## TiS3 (space group Cmcm), +1.5% biaxial strain in the (010) plane
r2SCAN+D3(BJ) results
strain energy E_s: 4.078 meV/atom
direction-averaged in-plane stress σ_ip (positive for tension): 2.265 GPa

## BeMgSi₂As₄ (space group I-4, no. 82), -2% biaxial strain in the (001) plane
MACE-MPA-0 (machine-learned potential) results
strain energy E_s: 4.819 meV/atom
direction-averaged in-plane stress σ_ip (positive for tension): -1.768 GPa

## Cd₂GeSe₄ (space group I-42m, no. 121), +1.6% biaxial strain in the (001) plane
DFT-PBEsol results
strain energy E_s: 1.090 meV/atom
direction-averaged in-plane stress σ_ip (positive for tension): 0.398 GPa

## K2TaAlO6 (space group Fm-3m), -4.5% uniaxial strain along [001]
PET-OMat-S (machine-learned potential) results
strain energy E_s: 19.64 meV/atom
uniaxial stress (tension positive): -12.19 GPa

## Ir₄Mg₂SrSi₄ (space group I-42m, no. 121), -3% uniaxial strain along [100], other dimensions held
PET-MAD-S 1.6 (machine-learned potential) results
strain energy E_s: 12.44 meV/atom
uniaxial stress (tension positive): -7.513 GPa

## GeSe2 (space group Fdd2), +2.4% biaxial strain in the (100) plane
PET-OMat-S+D3(BJ) (machine-learned potential) results
strain energy E_s: 3.374 meV/atom
direction-averaged in-plane stress σ_ip (positive for tension): 0.723 GPa

## SnAu₅ (space group R32, no. 155), +1.5% uniaxial strain along [0001], other dimensions held
DFT-r2SCAN results
remark: doubtful: the k-mesh, or the interpolation on it, may be too coarse
strain energy E_s: 2.150 meV/atom
uniaxial stress (tension positive): 2.476 GPa

## ZrCaGeO₅ (space group C2/c, no. 15), +1.6% biaxial strain in the (001) plane, other dimensions held
DFT-r2SCAN results
strain energy E_s: 5.660 meV/atom
direction-averaged in-plane stress σ_ip (positive for tension): 4.069 GPa

## KSeO₄ (space group P-1, no. 2), +2.25% uniaxial strain along [100]
PET-MAD-S 1.6 (machine-learned potential) results
strain energy E_s: 0.429 meV/atom
uniaxial stress (tension positive): 0.360 GPa

## Nb₃TaGa₄O₁₆ (space group C2, no. 5), -1.2% uniaxial strain along [001]
DFT-r2SCAN results
strain energy E_s: 1.429 meV/atom
uniaxial stress (tension positive): -3.389 GPa

## Hg₂Cd₂MgTe₅ (space group Imm2, no. 44), +4.5% biaxial strain in the (001) plane
DFT-r2SCAN results
strain energy E_s: 15.26 meV/atom
direction-averaged in-plane stress σ_ip (positive for tension): 1.514 GPa

## Hf₂N₂Se (space group P6₃/mmc, no. 194), +1.6% biaxial strain in the (0001) plane
PET-OMat-S (machine-learned potential) results
strain energy E_s: 8.408 meV/atom
direction-averaged in-plane stress σ_ip (positive for tension): 5.381 GPa

## SC16 GaAs (space group Pa-3), +1% uniaxial strain along [001]
SevenNet-l3i5 (machine-learned potential) results
strain energy E_s: 0.503 meV/atom
uniaxial stress (tension positive): 0.738 GPa

## trigonal AgC2N3 (space group P3121), +2.25% shear strain between [0001] and [11-20]
DFT-PBEsol results
strain energy E_s: 0.049 meV/atom
τ_shear: 0.031 GPa

## NiSi (space group Pmmn, no. 59), +3.6% shear strain between [010] and [100]
PET-MAD-S 1.6 (machine-learned potential) results
strain energy E_s: 4.624 meV/atom
τ_shear: 3.652 GPa

## rock-salt CaO (space group Fm-3m, no. 225), +1.6% biaxial strain in the (111) plane, other dimensions held
DFT-PBEsol results
strain energy E_s: 5.904 meV/atom
direction-averaged in-plane stress σ_ip (positive for tension): 4.220 GPa